First-principles data

CuCrRhSe4 in Imma by r2SCAN meta-GGA → energy above the convex hull 7 meV/atom, atomisation energy per atom 3.86 eV atom⁻¹, electronic density of states at the Fermi level N(EF) 0.42 per eV per atom, unrenormalised electronic heat capacity coefficient 7.00 mJ/(mol K²), crystal density 6.45 g/cm³
AgCuCoSn in Pmmm by PBEsol+DMFT → Sommerfeld constant 10.104 mJ/(mol K²)
V3Rh2Ir3 in Immm by r2SCAN meta-GGA → energy above the convex hull 58 meV/atom, atomisation energy per atom 6.26 eV atom⁻¹, electronic density of states at the Fermi level N(EF) 0.76 per eV per atom, unrenormalised electronic heat capacity coefficient 14.40 mJ/(mol K²), crystal density 14.19 g/cm³, spin-orbit-corrected formation energy per atom -0.479 eV atom⁻¹
Ni7B3 in P6_3mc, temperature: 300 by self-consistent phonons (a learned potential corrected by r2SCAN, on DFT's structure as the potential relaxed it when warm) → SCPH phonon entropy Sph(300 K) from an ML potential with an r²SCAN correction 224 J/(mol K), temperature above which the structure is dynamically stable by SCPH with a machine-learning potential corrected to r2SCAN 0.0 K, SCPH anharmonicity σ at T = 300 K excluding zero-point fluctuations (interatomic potential corrected to the r2SCAN level) 0.22
Sr2ZnBiAs in Cmc21 by r2SCAN+rVV10 → CV at 50 K 62.0 J/(mol K), CV at 100 K 99.5 J/(mol K), CV at 200 K 117.0 J/(mol K), CV at 298 K 121.0 J/(mol K), CV at 600 K 124.0 J/(mol K), CV at 1000 K 124.5 J/(mol K)
Pt3Ni in R-3m by PBEsol+DMFT → Sommerfeld constant 22.636 mJ/(mol K²)
UCo3B2 in P6/mmm by r2SCAN meta-GGA → energy above the convex hull 0.0 meV/atom, atomisation energy per atom 5.69 eV atom⁻¹, electronic density of states at the Fermi level N(EF) 0.40 per eV per atom, unrenormalised electronic heat capacity coefficient 5.58 mJ/(mol K²), crystal density 11.35 g/cm³, spin-orbit-corrected formation energy per atom -0.377 eV atom⁻¹
Mn2Cu3Ge in P63/mmc by r2SCAN meta-GGA → energy above the convex hull 0.0 meV/atom, atomisation energy per atom 3.79 eV atom⁻¹, electronic density of states at the Fermi level N(EF) 0.34 per eV per atom, unrenormalised electronic heat capacity coefficient 4.86 mJ/(mol K²), crystal density 7.71 g/cm³